Calculations on NaPb2NdS4 in P4/mmm, #123 with r2SCAN+rVV10 yield a cell volume V (Z = 1) of 197.9 Å³ and a volume per atom of 24.74 Å³. Calculations on CuInSiTe4 in I-4, #82 with r2SCAN+rVV10 yield a unit cell volume of 431.9 Å³ and a number of atoms in the cell of 14. Calculations on InAl4P5 in R3m, #160 with PBEsol yield a unit cell volume (hexagonal axes) of 641.4 Å³ and a number of atoms in the cell of 30. Calculations on InSbTe3 in P21/m, #11 with r2SCAN+rVV10 yield a unit cell volume (10 atoms) of 323.4 Å³. With r2SCAN+U+rVV10, we obtain for Al2WMoO4Cl8 in C2/m, #12 a cell volume V of 597.8 Å³ and a number of formula units Z of 2. With PW91, we obtain for TaNb5 in P2/m, #10 a conventional cell volume of 109.1 Å³ and a number of formula units Z of 1. With HISS+SOC, we obtain for In2GaAl3As4Sb2 in Cm, #8 a volume of the conventional unit cell (Z = 2) of 631.1 Å³. With B3PW91, we obtain for Na2CdSTe in P3m1, #156 a cell volume (5 atoms) of 134.8 Å³. Calculations on CrPt12Zn3 in P4/mmm, #123 with PBEsol yield a cell volume V (Z = 1) of 231.6 Å³. With PET-OMat-S (machine-learned potential), we obtain for NbMnGaC in P-6m2, #187 a cell volume of 103.7 Å³ and a number of formula units Z of 2. Calculations on HfMo2 in Fd-3m, #227 with HSE06 yield a unit-cell volume of 422.9 Å³ and a number of atoms in the cell of 24. With MACE-MPA-0+D3(BJ) (machine-learned potential), we obtain for AlSc4InN6 in C2/m a unit cell volume of 260.9 Å³ and a number of formula units Z of 2. With PBE, we obtain for Fe4STe3 in Fmm2, #42 a cell volume V (32 atoms) of 710.1 Å³. With rev-vdW-DF2, we obtain for Hf3S2Se2Te2 in C2/m, #12 a unit-cell volume (18 atoms) of 479.1 Å³. With r²SCAN, we obtain for ScAlTa2O8 in P2/m, #10 a cell volume V of 133.4 Å³ and a number of atoms in the cell of 12. Calculations on BaRu2AsP in I4mm, #107 with HISS yield a unit cell volume of 202.2 Å³ and a number of formula units Z of 2.